Calculated properties

In6IrCl10 (space group P-1) / r2SCAN+rVV10 / band centre from the Fermi level (filled shells, Cl 3p): -3.17 eV
monoclinic BaPbBe₂F₈ (space group C2/m) / DFT-r2SCAN / electron density of states mass: 4.3 m_e / effective density of conduction states at 300 K: 2.2e+20 per cm³ / distance to the next conduction band: 0.75 eV / hole mass: 9.8 m_e / hole density of states mass: 14 m_e / effective density of valence states at 300 K: 1.4e+21 per cm³
YSc2S2 (space group R-3m) / DFT-r2SCAN / reflectance (450 nm): 34 % / reflectance (550 nm): 50 % / reflectance (633 nm): 58 % / reflectance (650 nm): 59 %
tetragonal MoW₃S₁₂ (space group P4) / rVV10 / formation energy: -0.45 eV/atom
P63/mmc Li3As(0001) on R-3m Sb2Te2Se(0001) / r2SCAN+rVV10 / work of separation: 0.46 J/m² / shortest distance across: 3.13 Å / interface dipole: -1.19 eV
orthorhombic Fe₅Ga₃ (space group Cmmm) / DFT-r2SCAN / elastic constant (C11): 206 GPa / elastic constant (C12): 81.9 GPa / elastic constant (C13): 142 GPa / elastic constant (C22): 211 GPa / elastic constant (C23): 137 GPa / elastic constant (C33): 158 GPa
monoclinic LaZrSe₃ (space group C2/m) / r2SCAN+rVV10 / states at the Fermi level per eV per atom of its element (La 5d): 0.37 / states at the Fermi level per eV per atom of its element (La 4f): 0.066 / states at the Fermi level per eV per atom of its element (Zr 4d): 1.01 / states at the Fermi level per eV per atom of its element (Se 4p): 0.066
trigonal Ba₃Te₂S (space group P3̄m1), p-type carriers / r2SCAN + spin-orbit coupling / highest power factor over relaxation time (with a coefficient of at least 100 microvolt per K, 300 K): 3.1 ×10¹⁰ W/(m K² s) / highest power factor over relaxation time (with a coefficient of at least 100 microvolt per K, 600 K): 12 ×10¹⁰ W/(m K² s)
CH8BLiN2O (space group C2/c) / r2SCAN+rVV10 / mean Bader basin volume (Li): 3.2 Å³ / mean Bader basin volume (B): 3.8 Å³ / mean Bader basin volume (C): 3.9 Å³ / mean Bader basin volume (O): 17.1 Å³ / mean Bader basin volume (N): 16.6 Å³ / mean Bader basin volume (H): 7.1 Å³
cubic YInF₆ (space group Fm3̄m), S_F / r2SCAN with HSE06 band edges (remark: further charges may be stable) / transition level above valence band (0/-1): 5.09 eV / transition level below conduction band (0/-1): 3.20 eV
CoCrF6 (space group R-3) / DFT-PBEsol / volume: 11.5 Å³/atom
cubic Ra₂AgIO₆ (space group Fm3̄m) / DFT-r2SCAN / energy above hull: 0.0 meV/atom / cohesive energy: 4.02 eV/atom / density: 8.23 g/cm³ / formation energy with spin-orbit coupling: -1.593 eV/atom